{"compound": "orthorhombic IrFeZn6", "space_group": "Pmm2, no. 25", "method": "HISS", "remark": "not the ground state", "computed band gap [eV]": 0.00}
{"compound": "orthorhombic CaRuGa4", "space_group": "Pmma, no. 51", "method": "r2SCAN", "mean interband ε2 from 800 to 2500 nm": 21}
{"compound": "KCuC2", "space_group": "P4/mmm", "method": "r2SCAN", "net magnetic moment [μB per atom]": 0.00}
{"compound": "cubic ScNi4Ir", "space_group": "F-43m, no. 216", "method": "r2SCAN", "sizes of spin moments (with spin-orbit coupling, Ni) [μB]": 0.58, "sizes of spin moments (with spin-orbit coupling, Ir) [μB]": 0.42, "net spin moment (with spin-orbit coupling) [μB per formula unit]": 2.24}